Calculated properties

According to OFR2, the Pd_Au defect in Y3Au2Al3 (P31m, No. 157) (1 of 6 replaced) (remark: doubtful: it includes the strain energy of another functional's geometry) has a ΔE_sub of -0.14 eV.
At the r2SCAN+U level, VSb2O5 (Pnma, No. 62) shows a mean V spin moment together with the spin it induces in its surroundings of 1 μB.
According to optB86b-vdW, ordered Ge0.75Si0.25S2 (C2, No. 5) has a formation enthalpy of -0.41 eV atom⁻¹.
At the DFT-HSE06 level, the Va_O defect in Na2CaP2S6·8H2O (C2/c, No. 15) (at (0.18, 0.17, 0.82), Wyckoff 8f) shows a (+2/0) transition level above the valence band of 0.96 eV and a (+2/0) transition level below the conduction band of 3.52 eV.
According to r2SCAN+rVV10, C12H12Ag2N8Zn (P-421c, No. 114) has a number of 4d electrons per silver atom in filled states of 9.7, a VBM-referenced center of mass of the occupied Ag 4d partial DOS of -2.98 eV, a number of 3d electrons per zinc atom in filled states of 9.9, a VBM-referenced center of mass of the occupied Zn 3d partial DOS of -5.34 eV, a number of 2p electrons per carbon atom in filled states of 2.7 and a VBM-referenced center of mass of the occupied C 2p partial DOS of -5.23 eV.
According to DFT-HSE06, K2CaMgAs2 (P-4m2, No. 115) has a computed E_g^dir of 1.968 eV.
According to DFT-r2SCAN, Sc3GeN (P4/mbm, No. 127) has a reflectance trough wavelength of 590 nm and a dip reflectivity R_dip of 34 %.
At the r2SCAN+U+rVV10 level, CsMnRuCl6 (P312, No. 149) shows an effective density of states in the valence band at 300 K of 6.1e+20 per cm³, a valence-band separation E_v1 − E_v2 within the VBM spin channel of 0.03 eV and an energy distance to the opposite-spin VBM of 0.39 eV.
At the GFN1-xTB (tight binding) level, Ga5P4As (I-4m2) shows a lowest ω_opt(Γ) (< 0 if imaginary) of 60.49 cm-1.
According to r2SCAN+rVV10, rhombohedral lanthanum aluminate (10-14) covered by cubic SrPd2(110) has a minimum atom–atom distance between film and substrate of 2.33 angstrom and an interface dipole potential step ΔV of -0.339 eV.
At the DFT-r2SCAN level, CaAg2 (Imma, No. 74) shows a real part of the dielectric function at 633 nm of -14 and an imaginary permittivity ε″ at 633 nm of 15.
At the DFT-r2SCAN level, Y5Zn4Ga (P4/mmm, No. 123) shows an average Bader volume per Y atom of 17.5 Å3, an average Bader volume per Zn atom of 27.5 Å3 and an average Bader volume per Ga atom of 29.3 Å3.
At the r2SCAN shifted to the HSE06 gap level, SrCuCrSe3 (P21/m, No. 11) shows a refractive index at 589 nm in a direction 12° from the a axis of 3.24, a refractive index along the b axis at 589 nm of 3.47 and a refractive index at 589 nm at 28° to the c axis of 3.66.
According to DFT-r2SCAN, SrIr2Zn9 (I41/amd) has an intensity reflection coefficient at 450 nm of 58 %, an intensity reflection coefficient at 550 nm of 56 %, an intensity reflection coefficient at 633 nm of 61 % and an intensity reflection coefficient at 650 nm of 63 %.
According to DFT-r2SCAN, Pd12Au3Ga (P4/mmm, No. 123) has a formation enthalpy of -0.16 eV atom⁻¹.
At the r2SCAN+rVV10 level, Tl5Se2Br (I4/mcm, No. 140) shows a principal EFG component V_zz at the Se site of 3.59 ×10²¹ V/m², an asymmetry parameter of the electric field gradient at Se of 0.23, a principal EFG component V_zz at the Br site of 3.83 ×10²¹ V/m², an asymmetry parameter of the electric field gradient at Br of 0.00, a Br quadrupolar coupling constant C_Q (absolute value) of 28.6 MHz and a highest-frequency Br NQR line of 14.3 MHz.
At the MACE-MPA-0 (machine-learned potential) level, CaScIrPt (Amm2, No. 38) (remark: doubtful: it relaxed to a cell whose proportions differ from the given one's by over 8%) shows an average volume per atom of 20.1 Å³/atom.
At the PET-MAD-S 1.6 (machine-learned potential) level, V2Al (Cmcm, No. 63) (+1% equibiaxial strain in (010)) shows a lowest ω_opt(Γ) (< 0 if imaginary) of 148.8 cm-1.
At the r2SCAN+rVV10 level, a (1-10)-oriented AgP15 surface (P-1, No. 2) (P termination above 2 P, 2 P, P and P) shows a surface energy σ of 0.24 J m⁻².
According to DFT-r2SCAN, Sr2Ag4GaSn3 (P-4m2, No. 115) has a ħω_p of 5.14 eV, an rms Fermi velocity ⟨v_F²⟩^(1/2) of 7.67 ×10⁵ m/s, a product of electrical resistivity ρ and carrier mean free path λ of 14.7 ×10⁻¹⁶ Ω m², a ħω_p,min of 4.39 eV, a max. plasma freq. of 5.47 eV and a resistivity scaling figure of merit ρλ for the best axis of 12.8 ×10⁻¹⁶ Ω m².
According to DFT-r2SCAN, a (10-1)-oriented SrLaZnNbO6 surface (P21, No. 4) has a surface energy σ of 1.19 J m⁻².
At the DFT-PBEsol level, the Sr_i^× defect in Sr5AgO6 (C2/m, No. 12) (36-atom supercell, referenced to the pure elements) (remark: doubtful: a label or description may not fit the structure that was computed) shows an E_form of -2.88 eV.
At the r2SCAN+rVV10 level, C14H9CuNO5 (P21) shows a 11 component of the elastic stiffness tensor in Voigt notation of 26.9 GPa, a 12 component of the elastic stiffness tensor in Voigt notation of 17.9 GPa, a 13 component of the elastic stiffness tensor in Voigt notation of 19.6 GPa, a 22 component of the elastic stiffness tensor in Voigt notation of 18.4 GPa, a 23 component of the elastic stiffness tensor in Voigt notation of 18.3 GPa and a 33 component of the elastic stiffness tensor in Voigt notation of 53.6 GPa.
At the r2SCAN+U level, huntite-type YCr3(BO3)4 shows an average electron effective mass of 4.20 m₀.